DFT results

FeCo10B3 (Fm-3m) by DFT-r2SCAN → conventional cell volume 1107 Å³, number of atoms in the cell 112
VAl$_{2}$Ge (P4/mmm, tetragonal) by DFT-r2SCAN → conventional cell volume 59.20 Å³, number of formula units Z 1
ScLiSSe (R3m, rhombohedral) by PET-MAD-S 1.6 (machine-learned potential) → conventional cell volume (hexagonal axes) 255.4 Å³, number of formula units Z 3, volume per atom 21.29 Å³
InTlH$_{6}$ (Fm$\bar{3}$m, cubic) by DFT-PBEsol → conventional cell volume (32 atoms) 462.3 Å³, volume per atom 14.45 Å³
Na2Au2UTe4 (No. 12) by r2SCAN+rVV10 → conventional cell volume (18 atoms) 500.4 Å³, volume per atom 27.80 Å³
Al$_{4}$NAsBiSb (Pm, monoclinic) by DFT-PBEsol → conventional cell volume (Z = 2) 381.2 Å³
Ta$_{5}$Pt (C2/m, monoclinic) by optB88-vdW → conventional cell volume (12 atoms) 211.5 Å³, volume per atom 17.62 Å³
TiWGe (I4mm, tetragonal) by optB88-vdW → conventional cell volume (Z = 2) 94.38 Å³
B2 cesium bromide by DFT-r2SCAN → conventional cell volume (2 atoms) 80.86 Å³
Au$_{3}$Cd (I4/mmm, tetragonal) by DFT-r2SCAN → conventional cell volume 144.9 Å³, number of atoms in the cell 8
YFe$_{2}$S$_{3}$ (P$\bar{3}$m1, trigonal) by DFT-PBEsol (remark: not the ground state) → conventional cell volume 99.28 Å³, number of atoms in the cell 6
InGaNAs (P3m1) by PET-OMat-S (machine-learned potential) → conventional cell volume (4 atoms) 78.68 Å³
Sn$_{2}$Ge$_{6}$Se$_{3}$STe$_{4}$ (Pm, monoclinic) by DFT-PBEsol → conventional cell volume 397.8 Å³, number of atoms in the cell 16, volume per atom 24.86 Å³
Zr$_{5}$AlC$_{2}$ (P$\bar{6}$m2, hexagonal) by DFT-PBEsol → conventional cell volume 140.1 Å³, number of formula units Z 1
Cu$_{2}$In$_{2}$Se$_{3}$S (C2, monoclinic) by r2SCAN+D3(BJ) → conventional cell volume (16 atoms) 372.6 Å³
WMoS$_{4}$ (P$\bar{6}$m2, hexagonal) by GFN1-xTB (tight binding) (remark: doubtful: it relaxed to a cell whose proportions differ from the given one's by over 8%) → conventional cell volume 103.8 Å³, number of formula units Z 1, volume per atom 17.30 Å³